{"formula": "C18H16O5", "sg": "#2", "xc": "r²SCAN+rVV10", "unit cell volume [Å³]": 701.2, "number of atoms in the cell": 78}
{"formula": "CdCu3O12Ti4", "sg": "#204", "xc": "RPBE", "unit cell volume [Å³]": 425.2, "number of atoms in the cell": 40}
{"formula": "Si2O3S", "sg": "P21", "xc": "r²SCAN+rVV10", "unit cell volume (Z = 2) [Å³]": 189.1}
{"formula": "Cl5Cs2Rh", "sg": "#123", "xc": "PBEsol", "unit cell volume [Å³]": 253.5, "number of atoms in the cell": 8}
{"formula": "Hf3Si2", "sg": "#127", "xc": "PBEsol", "unit cell volume (Z = 2) [Å³]": 176.0}
{"formula": "MnPt3Si4Zr2", "sg": "#115", "xc": "r2SCAN", "unit cell volume [Å³]": 158.7, "number of formula units Z": 1, "volume per atom [Å³]": 15.87}
{"formula": "Y2BiO2", "sg": "I4/mmm", "xc": "PBEsol", "unit cell volume [Å³]": 196.5, "number of formula units Z": 2, "volume per atom [Å³]": 19.65}
{"formula": "AlBe4CuO6", "sg": "#166", "xc": "r²SCAN+U", "unit cell volume (hexagonal axes) [Å³]": 281.2, "number of atoms in the cell": 36}